DFT results

When Sc2InN3 in Pmmm, orthorhombic is calculated with PBEsol, the conventional cell volume (12 atoms) is 140.2 Å³ and the volume per atom is 11.68 Å³.
We ran r²SCAN+rVV10 on α-NaFeO2-type KErSe2 and found that its conventional cell volume (hexagonal axes, 12 atoms) is 334.4 Å³.
When barium nickel fluoride (BaNiF4) in R3m, rhombohedral is calculated with r2SCAN, the conventional cell volume (hexagonal axes, 54 atoms) is 773.8 Å³.
We ran MACE-MPA-0 (machine-learned potential) on BaHgSb2 in P4/nmm, tetragonal (remark: doubtful: it relaxed to a cell whose proportions differ from the given one's by over 8%) and found that its conventional cell volume (8 atoms) is 261.3 Å³ and its volume per atom is 32.66 Å³.
When Li4CaGa in Imma, orthorhombic is calculated with r2SCAN, the conventional cell volume is 495.1 Å³ and the number of atoms in the cell is 24.
When Sc3VO6 in R3 is calculated with PBEsol, the conventional cell volume (hexagonal axes) is 331.4 Å³ and the number of formula units Z is 3.
When MnCrTe2 in P42/mmc, tetragonal is calculated with r²SCAN+rVV10, the conventional cell volume (Z = 2) is 242.6 Å³.
When bismuth oxysulfide (Bi2O2S) in Pnnm, orthorhombic is calculated with CHGNet 0.3.0 (machine-learned potential), the conventional cell volume is 195.6 Å³, the number of formula units Z is 2 and the volume per atom is 19.56 Å³.
We ran r²SCAN+D4 on tetragonal CsAuBr3 perovskite in I4/mmm and found that its conventional cell volume (20 atoms) is 683.4 Å³.
We ran HSE06 on TaMoIr10 in C2/m, monoclinic and found that its conventional cell volume is 343.6 Å³, its number of formula units Z is 2 and its volume per atom is 14.32 Å³.
We ran r²SCAN+rVV10 on RbNaCdCl4 in P21/m, monoclinic and found that its conventional cell volume is 402.1 Å³ and its number of atoms in the cell is 14.
We ran MACE-MPA-0 (machine-learned potential) on Mn2FeO3 in P2/m, monoclinic and found that its conventional cell volume is 137.7 Å³ and its number of atoms in the cell is 12.
When HfTa2N3 in P-3m1 is calculated with PET-OMat-S (machine-learned potential), the conventional cell volume is 66.41 Å³ and the number of formula units Z is 1.
We ran r2SCAN on NbNiAs in Pnma and found that its conventional cell volume (Z = 4) is 169.6 Å³ and its volume per atom is 14.13 Å³.
When C16H48Ge4Tl2P2 in P-1, triclinic is calculated with r²SCAN+rVV10, the conventional cell volume (72 atoms) is 734.3 Å³.
When GdSiBO5 in P31 is calculated with r2SCAN, the conventional cell volume (Z = 3) is 257.3 Å³.
When NbCoNiAl in F-43m, cubic is calculated with PET-OMat-S (machine-learned potential), the conventional cell volume (16 atoms) is 213.2 Å³.
We ran AM05 on Li3SbTe4 in I-42m, tetragonal and found that its conventional cell volume (16 atoms) is 518.6 Å³ and its volume per atom is 32.41 Å³.
When Nb2SiSe4 in P21/c, monoclinic is calculated with r²SCAN+rVV10, the conventional cell volume is 602.6 Å³ and the number of formula units Z is 4.
We ran PET-MAD-S 1.6+D3(BJ) (machine-learned potential) on Li2MgCdF6 in P4/mmm, tetragonal and found that its conventional cell volume is 140.6 Å³, its number of formula units Z is 1 and its volume per atom is 14.06 Å³.
We ran PBE+D3(BJ) on In5GaSe4S2 in Cm and found that its conventional cell volume is 660.5 Å³ and its number of formula units Z is 2.
When body-centered cubic tungsten is calculated with PBE, the conventional cell volume is 32.23 Å³ and the number of atoms in the cell is 2.
When TaW3Cu2 in Cmmm is calculated with EAM (force field) (remark: doubtful: it relaxed to a cell whose proportions differ from the given one's by over 8%), the conventional cell volume (Z = 2) is 184.5 Å³.
We ran r²SCAN+U on MgCrSi4O10 in P4/ncc, tetragonal and found that its conventional cell volume is 771.2 Å³ and its number of atoms in the cell is 64.